Task: estimate the Boltzmann equation in r2SCAN result for Sc3AgO (scandium silver oxide) (space group I4/mcm).
Answer: off-diagonal share of κ_lat at 300 K with the r2SCAN meta-GGA 6.34 % and mean fractional phonon linewidth ⟨Γ/ω⟩ at T = 300 K from r²SCAN 2.3 %